According to mBEEF, AlInSiS (Cc, #9) has a unit-cell volume of 389.1 Å³, a number of atoms in the cell of 16 and a volume per atom of 24.32 Å³.
At the r²SCAN+SOC level, Nb2AuC (R-3m, #166) shows a unit-cell volume (hexagonal axes) of 179.8 Å³ and a number of formula units Z of 3.
At the PBEsol+D3 level, CdHgS2 (Pmn2_1, #31) shows a unit-cell volume of 196.0 Å³, a number of formula units Z of 2 and a volume per atom of 24.50 Å³.
At the r²SCAN+rVV10 level, LiTlTe (Cmcm, #63) shows a unit-cell volume (Z = 4) of 323.2 Å³.
According to rVV10, Pb2In2STe4 (P-3m1, #164) has a unit-cell volume of 289.8 Å³, a number of formula units Z of 1 and a volume per atom of 32.20 Å³.
According to HSE06 hybrid DFT, Th2SiGeSe2 (Immm, #71) has a unit-cell volume of 283.5 Å³, a number of formula units Z of 2 and a volume per atom of 23.62 Å³.
At the r²SCAN+rVV10 level, Ag2GaS2Cl (Cmc2_1, #36) shows a unit-cell volume of 526.6 Å³ and a number of atoms in the cell of 24.
According to r2SCAN meta-GGA, Cu3AlNi2 (P3m1, #156) has a unit-cell volume of 69.53 Å³, a number of formula units Z of 1 and a volume per atom of 11.59 Å³.
According to rev-vdW-DF2, GeS (Cmcm) has a unit-cell volume (Z = 4) of 162.0 Å³.
According to EAM (force field), Ta2W2Mo (I4mm, #107) has a unit-cell volume of 165.7 Å³ and a number of atoms in the cell of 10.
According to DFT (PBEsol), NaLiMg4In2Se8 (Pm, #6) has a unit-cell volume of 432.6 Å³ and a number of formula units Z of 1.
At the PET-OMat-S (machine-learned potential) level, ZnAg6Cl8 (Fm-3m, #225) shows a unit-cell volume of 1384 Å³ and a number of formula units Z of 4.
At the PET-MAD-S 1.6 (machine-learned potential) level, ordered ZnS0.5Te0.5 (P3m1, #156) shows a unit-cell volume of 287.2 Å³ and a number of atoms in the cell of 12.
According to r²SCANh, Hf3SnO8 (P1) has a unit-cell volume of 139.0 Å³, a number of formula units Z of 1 and a volume per atom of 11.58 Å³.
At the MACE-MPA-0 (machine-learned potential) level, stannite copper nickel tin sulfide shows a unit-cell volume (Z = 2) of 307.2 Å³.
At the r²SCAN+D3(BJ) level, C24H14N2O2S2 (P21/c) shows a unit-cell volume (88 atoms) of 880.2 Å³.
At the r2SCAN meta-GGA level, MgRh2Al (Fm-3m, #225) shows a unit-cell volume of 220.5 Å³, a number of atoms in the cell of 16 and a volume per atom of 13.78 Å³.
According to r2SCAN meta-GGA, ScPb2TaO6 (I4/m, #87) has a unit-cell volume (Z = 2) of 268.2 Å³ and a volume per atom of 13.41 Å³.
According to OFR2, SrHg2Sn2 (I4/mmm, #139) has a unit-cell volume of 277.9 Å³ and a number of atoms in the cell of 10.
According to optB88-vdW, gamma-germanium monotelluride has a unit-cell volume of 232.4 Å³ and a number of atoms in the cell of 8.
At the r2SCAN meta-GGA level, ScGa3O6 (Pna21) shows a unit-cell volume of 430.8 Å³ and a number of formula units Z of 4.
At the r2SCAN meta-GGA level, Al2Te5 (I4/m, #87) shows a unit-cell volume of 465.1 Å³ and a number of formula units Z of 2.
At the DFT (PBEsol) level, Hf4Pd5In (P4/mmm, #123) shows a unit-cell volume (Z = 1) of 177.4 Å³.
According to HSEsol, Eu2O2(SO4) (C2/c) has a unit-cell volume (36 atoms) of 433.4 Å³ and a volume per atom of 12.04 Å³.